[r2SCAN+D4] BiGaS2 (space group No. 227): unit cell volume = 1495 Å³, number of atoms in the cell = 64
[DFT (r2SCAN)] WPt6Cu (space group P4/mmm): unit cell volume (8 atoms) = 118.7 Å³
[hybrid DFT (HSE06)] TiNbSi4C6 (space group No. 25): unit cell volume (Z = 1) = 136.0 Å³
[DFT (PBE)] AuZn (space group No. 198): unit cell volume = 131.6 Å³, number of atoms in the cell = 8
[DFT (r2SCAN)] hexagonal Mn5Si3 (space group No. 193): unit cell volume (Z = 2) = 202.4 Å³
[PET-OMat-S (machine-learned potential)] WSb2S (space group C2/m): unit cell volume = 401.2 Å³, number of atoms in the cell = 16
[HSEsol] perite PbBiO2Cl: unit cell volume (Z = 4) = 378.4 Å³
[MACE-MPA-0 (machine-learned potential)] Rh5Pt3 (space group No. 119): unit cell volume = 234.3 Å³, number of atoms in the cell = 16
[r2SCAN+rVV10] Pd4SnTe5 (space group No. 12): unit cell volume (20 atoms) = 498.0 Å³
[PBEsol+D3(BJ)] MgCd2Te3 (space group No. 6): unit cell volume = 399.3 Å³, number of atoms in the cell = 12
[PET-OMAD-S (machine-learned potential)] SnZn3Se2Te2 (space group No. 38): unit cell volume (16 atoms) = 426.6 Å³
[DFT (PBEsol)] Sn2GeC3Si4 (space group No. 8): unit cell volume (20 atoms) = 322.2 Å³, volume per atom = 16.11 Å³
[r2SCAN+rVV10] NiZr2S4 (space group No. 166): unit cell volume (hexagonal axes) = 860.6 Å³, number of atoms in the cell = 42
[DFT (r2SCAN)] A15 Ti3Sb: unit cell volume = 142.8 Å³, number of formula units Z = 2
[DFT (PBE)] elpasolite Na2LiAlH6: unit cell volume = 396.8 Å³, number of formula units Z = 4
[DFT (PBE)] In3Li5O4 (space group No. 6): unit cell volume = 186.1 Å³, number of formula units Z = 1, volume per atom = 15.51 Å³